r2SCAN+rVV10 run on Bi3NbO5 [Pc] finished: total spin moment = 0.00 μB/formula unit
r²SCAN run on InPaF6 [P42/m, no. 84] finished: magnetic moment per formula unit = 0.00 μB